Computed values

Q: What does DFT (r2SCAN) give for half-Heusler ThNiSn (110) (top layer ThNiSn, then ThNiSn)?
A: The γ_surf is 1.5 J/m2.

Task: estimate the DFT (r2SCAN) result for the (010) surface of Ba2RuOF6 (space group Cc) (ending in F over F and Ba).
Answer: γ_surf 0.5 J/m2

Task: estimate the DFT (r2SCAN) result for the (10-10) surface of Ti6CuGa2 (space group P-62m) (6.3 Å film).
Answer: γ_surf 2.2 J/m2

Task: estimate the DFT (r2SCAN) result for monoclinic Sn3As2O (101) (space group Cm).
Answer: γ_surf 0.3 J/m2

Q: What does r²SCAN+rVV10 give for monoclinic Cs8MoAs14O4 (001) (space group C2)?
A: The γ_surf is 0.2 J/m2.

Q: What does DFT (r2SCAN) give for the (110) surface of Nb5S4 (space group I4/m)?
A: The γ_surf is 0.9 J/m2.

Task: estimate the DFT (r2SCAN) result for tetragonal FeRh2Zn (100) (space group I4/mmm).
Answer: γ_surf 2.1 J/m2

Task: estimate the r²SCAN+rVV10 result for monoclinic C14H14Cl2N4Pb (100) (space group P2/c) (top layer half a plane of Cl, then half a plane of Pb, H, half a plane of Cl and C).
Answer: γ_surf 0.2 J/m2